DFT results

DFT (r2SCAN) predicts that LaNiPt4 [No. 191] has a shortest Ni–Pt bond length of 2.53 angstrom, a NN Pt–Pt separation of 2.69 angstrom, a shortest La–Ni bond length of 3.11 angstrom and a shortest La–Pt bond length of 3.11 angstrom.
DFT (r2SCAN) predicts that CaYAg2 [No. 123] has a shortest Ca–Ag bond length of 3.15 angstrom and a shortest Y–Ag bond length of 3.15 angstrom.
DFT (r2SCAN) predicts that Zr3Co2PtAl3 [No. 189] has a shortest Pt–Al bond length of 2.54 angstrom, a shortest Co–Al bond length of 2.63 angstrom and a shortest Zr–Co bond length of 2.75 angstrom.
DFT (r2SCAN) predicts that Sc2RuSi2 [No. 127] has a NN Si–Si separation of 2.40 angstrom, a shortest Ru–Si bond length of 2.50 angstrom and a shortest Sc–Si bond length of 2.67 angstrom.